Calculated properties

Zr$_{3}$S$_{5}$Se (Cm, No. 8) | rVV10 | cell volume V (Z = 2): 425.2 Å³ | volume per atom: 23.62 Å³
BaAgBi (P63/mmc) | r²SCAN+rVV10 | unit cell volume: 196.1 Å³ | number of atoms in the cell: 6 | volume per atom: 32.68 Å³
TaAl (Cmmm) | WC | cell volume (Z = 2): 65.76 Å³
HfTiPt2S8 (P2/m) | PET-OMat-S+D3(BJ) (machine-learned potential) | unit-cell volume: 229.8 Å³ | number of formula units Z: 1
FeMn$_{5}$ (C2/m, No. 12) | r2SCAN meta-GGA | unit cell volume: 161.0 Å³ | number of atoms in the cell: 12
In$_{2}$Cu$_{2}$Au$_{2}$TiHf (I$\bar{4}$, No. 82) | BEEF-vdW | cell volume V: 593.3 Å³ | number of formula units Z: 4
SnNi$_{3}$ (I4/mmm, No. 139) | r2SCAN meta-GGA | cell volume V: 100.5 Å³ | number of formula units Z: 2
Pb$_{7}$Rb$_{24}$SbF$_{48}$ (P1, No. 1) | r2SCAN meta-GGA | volume of the unit cell (80 atoms): 1622 Å³